{"compound": "wurtzite-derived WZn3N4", "system": "for T = 300 K", "method": "DFT-r2SCAN", "lattice thermal conductivity [W m-1 K-1]": 37, "isotopically pure lattice thermal conductivity [W m-1 K-1]": 42, "phonon thermal conductivity for a grain size of 100 nm [W m-1 K-1]": 14, "lattice thermal diffusivity [mm²/s]": 14, "heat capacity at constant volume (C_v) [MJ/(m³ K)]": 2.56, "heat-capacity-weighted anharmonic phonon linewidth as a percentage of frequency": 0.57}
{"compound": "MnRh3", "space_group": "Cmmm", "method": "DFT-r2SCAN", "ħω_p [eV]": 4.96, "root mean square (RMS) electron velocity on the Fermi surface [×10⁵ m/s]": 3.68, "product of electrical resistivity ρ and carrier mean free path λ [×10⁻¹⁶ Ω m²]": 8.42, "minimum plasma energy ħω_p [eV]": 4.67, "maximum Drude plasma frequency [eV]": 5.30, "ρ × λ (best axis) [×10⁻¹⁶ Ω m²]": 8.18}
{"compound": "Ag2CaTe2", "space_group": "P-3m1", "method": "r2SCAN+rVV10", "average volume per atom [Å3/atom]": 27.0}
{"compound": "NiCaF6", "space_group": "R-3", "method": "r2SCAN+U", "electron effective mass [m_e]": 9.60}
{"compound": "Ag2AuPt", "space_group": "R3m", "method": "DFT-PBEsol", "lowest optical phonon frequency at Γ (imaginary shown as negative) [cm^-1]": 44.26}
{"compound": "ZnAgAsO4", "space_group": "I-4", "system": "hole transport", "method": "HSE06 + spin-orbit coupling", "(PF/τ)_max (300 K) [×10¹⁰ W/(m K² s)]": 27, "(PF/τ)_max (600 K) [×10¹⁰ W/(m K² s)]": 46, "(PF/τ)_max (900 K) [×10¹⁰ W/(m K² s)]": 51}
{"compound": "I4_1/amd YPO4 (110) covered by P6_3/mmc Ti (0001)", "method": "r2SCAN+rVV10", "remark": "this method failed a lab check: work of separation", "work of separation per unit area [J m-2]": 1.84}
{"compound": "Ni2SmGe2", "space_group": "I4/mmm", "method": "DFT-r2SCAN", "Sm 5d PDOS per atom integrated over occupied states": 2.2, "centre of gravity of the occupied Sm 5d states with respect to the Fermi energy [eV]": -2.69, "Ni 3d PDOS per atom integrated over occupied states": 8.9, "centre of gravity of the occupied Ni 3d states with respect to the Fermi energy [eV]": -2.01, "Ge 4s PDOS per atom integrated over occupied states": 1.4, "centre of gravity of the occupied Ge 4s states with respect to the Fermi energy [eV]": -9.27}